At the r2SCAN+rVV10 level, F2HfN8Y8 (space group R-3m, rhombohedral) (face: (0 1 14)) shows a {0 1 14} Wulff area fraction of 31 %.